First-principles data

Task: estimate the PBEsol+DMFT result for FeAuSb4 (space group P21/c).
Answer: linear specific heat coefficient γ 12.924 mJ/(mol K²)

Task: estimate the PBEsol+DMFT result for TaIrCo₄ (space group #216).
Answer: linear specific heat coefficient γ 81.78 mJ/(mol K²)

Q: What does PBEsol+DMFT give for Ti6SiC2F6 (space group P-31m)?
A: The linear specific heat coefficient γ is 13.50 mJ/(mol K²).

Task: estimate the PBEsol+DMFT result for ZnMoO₃ (space group #148).
Answer: linear specific heat coefficient γ 11.360 mJ/(mol K²)